{"compound": "Ti2ZrMoC4", "space_group": "C2/m, No. 12", "method": "rMS-RPBEl", "electronic density of states near the Fermi level (within about 0.2 eV) [states/eV per atom]": 0.334}